Computed values

Q: What does DFT-r2SCAN give for lanthanum cobalt silicide (La3Co2Si4) (space group C2/m, monoclinic)?
A: The elastic constant (C11) is 147 GPa, the elastic constant (C12) is 63.8 GPa, the elastic constant (C13) is 45.1 GPa, the elastic constant (C22) is 171 GPa, the elastic constant (C23) is 20.0 GPa and the elastic constant (C33) is 178 GPa.

Q: What does r2SCAN+rVV10 give for C10H18O4 (space group P-1, triclinic)?
A: The elastic constant (C45) is -3.0 GPa, the elastic constant (C46) is 3.4 GPa and the elastic constant (C56) is -0.3 GPa.

Task: estimate the DFT-r2SCAN result for SrRuIrB2 (space group I-4m2).
Answer: elastic constant (C11) 273 GPa, elastic constant (C12) 77.8 GPa, elastic constant (C13) 37.7 GPa, elastic constant (C33) 134 GPa, elastic constant (C44) 24.4 GPa and elastic constant (C66) 138 GPa

Q: What does DFT-r2SCAN give for silver chromium titanium sulfide (AgCrTiS4) (space group P2, monoclinic)?
A: The elastic constant (C46) is 3.0 GPa.

Task: estimate the DFT-r2SCAN result for calcium iron carbide (CaFe2C2) (space group Fddd, orthorhombic).
Answer: elastic constant (C44) 86.4 GPa, elastic constant (C55) 122 GPa and elastic constant (C66) 95.6 GPa

Task: estimate the DFT-r2SCAN result for SrAu2InAl (space group I-4m2).
Answer: elastic constant (C11) 93.4 GPa, elastic constant (C12) 54.4 GPa, elastic constant (C13) 66.9 GPa, elastic constant (C33) 107 GPa, elastic constant (C44) 29.5 GPa and elastic constant (C66) 21.6 GPa

Q: What does DFT-r2SCAN give for BaCaAg2 intermetallic (space group P4/mmm, tetragonal)?
A: The elastic constant (C11) is 43.4 GPa, the elastic constant (C12) is 24.6 GPa, the elastic constant (C13) is 21.3 GPa, the elastic constant (C33) is 58.2 GPa, the elastic constant (C44) is 12.3 GPa and the elastic constant (C66) is 21.7 GPa.

Task: estimate the DFT-r2SCAN result for Mg3Ni2In7 intermetallic (space group Cmmm, orthorhombic).
Answer: elastic constant (C44) 0.2 GPa, elastic constant (C55) 28.4 GPa and elastic constant (C66) 1.0 GPa

Q: What does DFT-r2SCAN give for SrLaTa2O3N3 (space group P1, triclinic)?
A: The elastic constant (C11) is 312 GPa, the elastic constant (C12) is 89.2 GPa, the elastic constant (C13) is 135 GPa, the elastic constant (C22) is 300 GPa, the elastic constant (C23) is 132 GPa and the elastic constant (C33) is 204 GPa.

Task: estimate the DFT-r2SCAN result for BaPd4Ag8 (space group I4/mmm).
Answer: elastic constant (C11) 167 GPa, elastic constant (C12) 43.4 GPa, elastic constant (C13) 73.4 GPa, elastic constant (C33) 149 GPa, elastic constant (C44) 26.1 GPa and elastic constant (C66) 14.9 GPa

Q: What does DFT-r2SCAN give for LaMg4Rh intermetallic (space group Pmma, orthorhombic)?
A: The elastic constant (C11) is 54.3 GPa, the elastic constant (C12) is 46.7 GPa, the elastic constant (C13) is 34.1 GPa, the elastic constant (C22) is 64.1 GPa, the elastic constant (C23) is 34.1 GPa and the elastic constant (C33) is 86.8 GPa.

Task: estimate the DFT-r2SCAN result for BaGaON (space group Pca21, orthorhombic).
Answer: elastic constant (C44) 35.4 GPa, elastic constant (C55) 49.2 GPa and elastic constant (C66) 24.4 GPa

Task: estimate the DFT-r2SCAN result for Ti6Mn5Co (space group Immm).
Answer: elastic constant (C11) 191 GPa, elastic constant (C12) 41.4 GPa, elastic constant (C13) 75.0 GPa, elastic constant (C22) 184 GPa, elastic constant (C23) 41.1 GPa and elastic constant (C33) 164 GPa

Task: estimate the r2SCAN+rVV10 result for C2H4N8O6 (space group P-1, triclinic).
Answer: elastic constant (C24) 5.8 GPa, elastic constant (C25) 1.3 GPa, elastic constant (C26) -2.4 GPa, elastic constant (C34) 2.8 GPa, elastic constant (C35) 1.2 GPa and elastic constant (C36) 1.1 GPa

Task: estimate the DFT-r2SCAN result for CuCNH2S2 (space group P212121, orthorhombic).
Answer: elastic constant (C11) 82.3 GPa, elastic constant (C12) 18.7 GPa, elastic constant (C13) 21.1 GPa, elastic constant (C22) 36.4 GPa, elastic constant (C23) 18.1 GPa and elastic constant (C33) 59.4 GPa

Q: What does DFT-r2SCAN give for Ba5Nb3O3F20 (space group P63/m)?
A: The elastic constant (C11) is 90.5 GPa, the elastic constant (C12) is 36.9 GPa, the elastic constant (C13) is 31.5 GPa, the elastic constant (C33) is 99.7 GPa and the elastic constant (C44) is 17.3 GPa.